Computed values

| compound | symmetry | theory | result |
|---|---|---|---|
| Mg3W7N12 | R-3 | r2SCAN | unit cell volume (hexagonal axes) 671.9 Å³; number of atoms in the cell 66; volume per atom 10.18 Å³ |
| CuSO4 | Pnma | rev-vdW-DF2 | unit cell volume (Z = 4) 276.2 Å³ |
| Ag2ReF7 | C2/c | r2SCAN | unit cell volume 559.2 Å³; number of atoms in the cell 40; volume per atom 13.98 Å³ |
| YFe2 | Fd-3m | PET-OMat-S (machine-learned potential) | unit cell volume (Z = 8) 380.2 Å³ |
| Sc2Cu3In2 | R-3m | N12 | unit cell volume (hexagonal axes, Z = 3) 377.3 Å³ |
| Ga2Te3 (gallium(III) telluride) | Imm2 | r2SCAN+rVV10 | unit cell volume 313.2 Å³; number of atoms in the cell 10 |
| W2SSe3 | P3m1 | PBE+D3(BJ) | unit cell volume 114.9 Å³; number of formula units Z 1 |
| CdPb3Sn2Se4Te2 | C2 | r2SCAN | unit cell volume (Z = 2) 711.6 Å³; volume per atom 29.65 Å³ |
| InVTe2O8 | P2_1/c | r2SCAN+rVV10 | unit cell volume 665.3 Å³; number of formula units Z 4 |
| YPt2Zn9 | I4_1/amd | r2SCAN | unit cell volume 747.4 Å³; number of formula units Z 4; volume per atom 15.57 Å³ |
| Pt2NiCu2Al5 | Cm | PBEsol | unit cell volume 284.6 Å³; number of atoms in the cell 20 |
| LiCuSc2Se4 | I-42m | r2SCAN+D3(BJ)-ATM | unit cell volume (16 atoms) 396.4 Å³ |
| AuSnAs | C2 | HSE06 | unit cell volume 303.5 Å³; number of formula units Z 4 |
| rutile hafnium oxide | P4_2/mnm | PBE | unit cell volume 76.14 Å³; number of formula units Z 2 |
| AcTeSe | P4/nmm | r2SCAN | unit cell volume (Z = 2) 188.3 Å³ |
| SrGa2O4 (strontium gallate) | P2_1/c | HSE06+D3 | unit cell volume 784.6 Å³; number of formula units Z 8 |
| Rb2N3I | P4/mbm | TPSSh | unit cell volume 336.1 Å³; number of atoms in the cell 12 |
| MgTe2 (magnesium ditelluride) | Pnnm | PBE | unit cell volume 185.9 Å³; number of atoms in the cell 6 |
| Si3Ge | Fm-3m | SCAN+rVV10 | unit cell volume 241.5 Å³; number of formula units Z 4 |
| Na3AcPu2S6 | C2/m | r2SCAN | unit cell volume (Z = 2) 602.6 Å³ |
| DyBi2O4Br | P4/mmm | r2SCAN | unit cell volume (8 atoms) 139.0 Å³ |
| GeSnSi4N8 | Pm | PET-OMAD-S (machine-learned potential) | unit cell volume (14 atoms) 164.1 Å³ |
| Ti2Cu2Be15 | R-3m | r2SCAN | unit cell volume (hexagonal axes) 522.7 Å³; number of atoms in the cell 57 |
| Pt2Al5O10H3 | R-3m | PBE | unit cell volume (hexagonal axes) 538.8 Å³; number of atoms in the cell 60; volume per atom 8.980 Å³ |